At the r²SCAN level, orthorhombic PbGe₃O₈ (space group Immm) shows a volumetric mass density of 7.291 g/cm³, an average nearest-neighbor distance of 1.912 Å, a cell parameter a of 6.031 Å, a length of lattice vector b of 6.380 Å, a c of 6.548 Å and an avg. NN distance at the Ge site (6 neighbors) of 1.923 Å. According to r²SCAN, Ti2NiGe2 (space group P-4m2) has a volumetric mass density of 6.42 g/cm³, an energy above the lowest-energy combination of other phases of 77 meV atom⁻¹, a crystal binding energy relative to isolated atoms of 4.99 eV per atom and a density of states at the Fermi level of 0.30 per eV per atom. At the r²SCAN level, monoclinic Sc₄NbTe₄ (space group C2/m) shows a volumetric mass density of 5.538 g/cm³, an average nearest-neighbor distance of 2.884 Å, a cell parameter a of 15.58 Å, a length of lattice vector b of 3.959 Å, a c of 9.374 Å and a lattice angle β of the conventional cell of 125.7 deg. At the GGA-PBEsol level, orthorhombic Y₈Si₁₁ (space group Imm2) shows a volumetric mass density of 4.50 g/cm³, an energy above the lowest-energy combination of other phases of -1 meV atom⁻¹ and a density of states at the Fermi level of 0.42 per eV per atom. According to r2SCAN+rVV10, tetragonal Zn₅Te₄Se (space group I-4) (nonmagnetic calculation) has a volumetric mass density of 5.66 g/cm³ and a crystal binding energy relative to isolated atoms of 2.70 eV per atom. According to r²SCAN, tetragonal MnNi₂ (space group P4/mmm) has a volumetric mass density of 8.38 g/cm³, an energy above the lowest-energy combination of other phases of 21 meV atom⁻¹, a crystal binding energy relative to isolated atoms of 4.39 eV per atom and a density of states at the Fermi level of 0.47 per eV per atom. According to r²SCAN, orthorhombic GeSi₇C₈ (space group Pmm2) has a volumetric mass density of 3.60 g/cm³, an energy above the lowest-energy combination of other phases of 51 meV atom⁻¹ and a crystal binding energy relative to isolated atoms of 6.30 eV per atom. At the r2SCAN+rVV10 level, tetragonal Ag₂BeSnS₄ (space group I-4) shows a volumetric mass density of 4.68 g/cm³, an energy above the lowest-energy combination of other phases of 18 meV atom⁻¹ and a crystal binding energy relative to isolated atoms of 3.79 eV per atom. According to r²SCAN, Zr28CuC24 (space group R-3) (no spin) has a volumetric mass density of 6.47 g/cm³, a crystal binding energy relative to isolated atoms of 7.46 eV per atom and a density of states at the Fermi level of 0.184 per eV per atom. According to r²SCAN, tetragonal Y₂CoNi (space group I4₁md) has a volumetric mass density of 5.93 g/cm³, an energy above the lowest-energy combination of other phases of 43 meV atom⁻¹, a crystal binding energy relative to isolated atoms of 4.61 eV per atom and a density of states at the Fermi level of 0.71 per eV per atom. According to r2SCAN+rVV10, trigonal HfTiSbTe₆ (space group P312) (nonmagnetic calculation) has a volumetric mass density of 6.70 g/cm³, a crystal binding energy relative to isolated atoms of 3.86 eV per atom and a density of states at the Fermi level of 0.428 per eV per atom. According to r²SCAN, tetragonal BaMn₂P₂ (space group I4/mmm) has a volumetric mass density of 4.82 g/cm³, an energy above the lowest-energy combination of other phases of -225 meV atom⁻¹ and a crystal binding energy relative to isolated atoms of 4.10 eV per atom. According to r²SCAN, orthorhombic TaV₂ (space group Cmcm) has a volumetric mass density of 10.50 g/cm³, an average nearest-neighbor distance of 2.568 Å, a cell parameter a of 3.098 Å, a length of lattice vector b of 12.98 Å, a c of 4.452 Å and an avg. NN distance at the V site (8 neighbors) of 2.668 Å. At the r²SCAN level, NaMgN (space group Pnma) shows a volumetric mass density of 2.65 g/cm³, an energy above the lowest-energy combination of other phases of 158 meV atom⁻¹ and a crystal binding energy relative to isolated atoms of 2.91 eV per atom. At the r²SCAN level, orthorhombic Sc₆Zn₅In (space group Cmmm) shows a volumetric mass density of 5.126 g/cm³, an average nearest-neighbor distance of 2.875 Å, a cell parameter a of 4.766 Å, a length of lattice vector b of 14.31 Å, a c of 6.758 Å and an avg. NN distance at the In site (14 neighbors) of 3.153 Å. At the r²SCAN level, tetragonal Ca₂Pt₃CuGe₄ (space group P-4m2) shows a volumetric mass density of 9.15 g/cm³.